{"compound": "ThIr₂Be₂", "space_group": "I4/mmm, no. 139", "method": "GGA-PBEsol", "unit cell volume (10 atoms) [Å³]": 151.6}
{"compound": "C16 Zr₂Ni", "space_group": "I4/mcm, no. 140", "method": "EAM (force field)", "unit cell volume [Å³]": 213.4, "number of formula units Z": 4, "volume per atom [Å³]": 17.78}
{"compound": "AgHF₂", "space_group": "R3̄m, no. 166", "method": "PET-MAD-S 1.6+D3(BJ) (machine-learned potential)", "conventional cell volume (hexagonal axes) [Å³]": 163.3, "number of atoms in the cell": 12}
{"compound": "InAl2B2As5", "space_group": "R3m", "method": "r²SCAN", "unit cell volume (hexagonal axes) [Å³]": 607.2, "number of atoms in the cell": 30}
{"compound": "PtSn₄", "space_group": "P3₁21, no. 152", "method": "r²SCAN", "volume of the unit cell (Z = 3) [Å³]": 364.2, "volume per atom [Å³]": 24.28}
{"compound": "Cs₂Te₃", "space_group": "Cmc2₁, no. 36", "method": "r²SCAN", "conventional cell volume (Z = 4) [Å³]": 940.8, "volume per atom [Å³]": 47.04}
{"compound": "CdHg₃Te₄", "space_group": "Pmn2₁, no. 31", "method": "GGA-PBEsol", "unit-cell volume (16 atoms) [Å³]": 552.7}
{"compound": "InAl₂BP₄", "space_group": "R3m, no. 160", "method": "r2SCAN+D3(BJ)-ATM", "unit cell volume (hexagonal axes) [Å³]": 465.8, "number of formula units Z": 3}
{"compound": "ZrSe2", "space_group": "R-3m", "method": "rVV10", "unit cell volume (hexagonal axes) [Å³]": 240.7, "number of formula units Z": 3}
{"compound": "VWCN", "space_group": "R3m", "method": "SevenNet-0 (machine-learned potential)", "conventional cell volume (hexagonal axes) [Å³]": 117.2, "number of formula units Z": 3}
{"compound": "NbTa₂Mo₆", "space_group": "P3̄1m, no. 162", "method": "MS1", "unit cell volume (Z = 1) [Å³]": 145.6}
{"compound": "BaPtBi", "space_group": "P63/mmc", "method": "GGA-PBEsol", "cell volume [Å³]": 182.3, "number of formula units Z": 2, "volume per atom [Å³]": 30.38}
{"compound": "PdAl2", "space_group": "Fm-3m", "method": "GGA-PBEsol", "unit-cell volume (Z = 4) [Å³]": 204.2}
{"compound": "Co₆TiSi₄", "space_group": "P6̄m2, no. 187", "method": "r²SCAN", "unit cell volume (Z = 1) [Å³]": 125.2}
{"compound": "Pb₂ScBiO₆", "space_group": "Fm3̄m, no. 225", "method": "r²SCAN", "unit cell volume (40 atoms) [Å³]": 569.2, "volume per atom [Å³]": 14.23}
{"compound": "Zr₄O₇F", "space_group": "Imm2, no. 44", "method": "r²SCAN", "unit cell volume [Å³]": 317.5, "number of atoms in the cell": 24}
{"compound": "Nb₄SnGeC₂", "space_group": "P6̄m2, no. 187", "method": "r²SCAN", "cell volume V [Å³]": 121.0, "number of formula units Z": 1}
{"compound": "SrAu₂CuSn", "space_group": "I4̄m2, no. 119", "method": "GGA-PBEsol", "volume of the conventional unit cell [Å³]": 218.6, "number of atoms in the cell": 10, "volume per atom [Å³]": 21.86}
{"compound": "AuZr2", "space_group": "I4/mmm", "method": "r²SCAN", "unit cell volume (6 atoms) [Å³]": 126.8}
{"compound": "Cr₇Ge", "space_group": "R3̄m, no. 166", "method": "r²SCAN", "unit cell volume (hexagonal axes, 24 atoms) [Å³]": 314.6}
{"compound": "Mg₂Cd₂Te₃Se", "space_group": "P4̄m2, no. 115", "method": "r²SCAN", "unit-cell volume [Å³]": 259.7, "number of formula units Z": 1, "volume per atom [Å³]": 32.46}
{"compound": "Ag4V2O7", "space_group": "Pbca", "method": "RPBE", "remark": "it relaxed far from the starting structure", "unit cell volume [Å³]": 4071, "number of atoms in the cell": 208, "volume per atom [Å³]": 19.57}
{"compound": "Zr₄Fe₂As₃", "space_group": "Amm2, no. 38", "method": "HSE", "remark": "doubtful", "conventional cell volume [Å³]": 316.2, "number of formula units Z": 2, "volume per atom [Å³]": 17.57}
{"compound": "Cs₂SrH₄", "space_group": "I4/mmm, no. 139", "method": "WC", "unit cell volume [Å³]": 351.1, "number of formula units Z": 2, "volume per atom [Å³]": 25.08}